SrPtSb (P-6m2) | r2SCAN+rVV10 | sunlight absorbed by an opaque piece 51 % | width of hyperbolic range 0.00 eV | mean interband ε2 from 800 to 2500 nm 9.1
ordered LaSb0.25As0.75 (Pmmm, no. 47) | r2SCAN+rVV10 | sunlight absorbed by an opaque piece 64 % | daylight through a 10 nm film 46 % | width of hyperbolic range 0.00 eV | mean interband ε2 from 800 to 2500 nm 9.9
CdSnBi2 (I-42d, no. 122) | r2SCAN+rVV10 | sunlight absorbed by an opaque piece 55 % | daylight through a 10 nm film 31 % | width of hyperbolic range 0.00 eV | mean interband ε2 from 800 to 2500 nm 19
Ca7Sn3N2 (Cmmm) | r2SCAN meta-GGA | sunlight absorbed by an opaque piece 62 % | daylight through a 10 nm film 34 % | width of hyperbolic range 0.00 eV | mean interband ε2 from 800 to 2500 nm 8.1
HfZrAs2Se2 (Imm2) | r2SCAN meta-GGA | sunlight absorbed by an opaque piece 55 % | daylight through a 10 nm film 33 % | width of hyperbolic range 0.47 eV | mean interband ε2 from 800 to 2500 nm 13
HfZr2Ni2Pd2P4 (Pm, no. 6) | r2SCAN meta-GGA | sunlight absorbed by an opaque piece 49 % | daylight through a 10 nm film 23 % | width of hyperbolic range 0.00 eV | mean interband ε2 from 800 to 2500 nm 24
Sc4Sn3 (I-43d) | r2SCAN meta-GGA | sunlight absorbed by an opaque piece 48 % | daylight through a 10 nm film 27 % | mean interband ε2 from 800 to 2500 nm 33
Mo3Ga8 (C2/m, no. 12) | r2SCAN meta-GGA | sunlight absorbed by an opaque piece 50 % | daylight through a 10 nm film 17 % | width of hyperbolic range 0.00 eV | mean interband ε2 from 800 to 2500 nm 11
AlP3 (R-3m) | r2SCAN meta-GGA | sunlight absorbed by an opaque piece 55 % | daylight through a 10 nm film 22 % | width of hyperbolic range 0.00 eV | mean interband ε2 from 800 to 2500 nm 0.81
TaCrMnGa (F-43m, no. 216) | r2SCAN meta-GGA | sunlight absorbed by an opaque piece 47 % | daylight through a 10 nm film 14 % | mean interband ε2 from 800 to 2500 nm 25
AgAuTe (F-43m, no. 216) | r2SCAN meta-GGA | sunlight absorbed by an opaque piece 59 % | daylight through a 10 nm film 40 % | mean interband ε2 from 800 to 2500 nm 20
CsCdBi (P4/nmm) | r2SCAN+rVV10 | sunlight absorbed by an opaque piece 62 % | daylight through a 10 nm film 25 % | width of hyperbolic range 0.12 eV | mean interband ε2 from 800 to 2500 nm 3.0